Calculated properties

HSE06 hybrid DFT run on Hf2TiGe6 (C222) finished: unit cell volume = 305.6 Å³, number of formula units Z = 2
DFT (PBE) run on Y3GdS6 (R3) finished: unit-cell volume (hexagonal axes) = 771.9 Å³, number of atoms in the cell = 30
GFN1-xTB (tight binding) run on AlGa3N4 (I-42m) finished: cell volume V (16 atoms) = 204.1 Å³
r2SCAN meta-GGA run on Al2Fe3CO2 (P-3m1) finished: conventional cell volume (Z = 1) = 84.40 Å³
r2SCAN meta-GGA run on Be2SrH6 (C2/m) finished: unit-cell volume = 172.1 Å³, number of formula units Z = 2
EAM (force field) run on Al2Ti (I4_1/amd) finished: volume of the conventional unit cell = 398.5 Å³, number of formula units Z = 8, volume per atom = 16.60 Å³
DFT-LDA run on Ag2Sr2SiGe (P4mm) finished: cell volume = 138.2 Å³, number of formula units Z = 1
r2SCAN meta-GGA run on CoHfSiH (P4/nmm) finished: unit-cell volume (Z = 2) = 89.04 Å³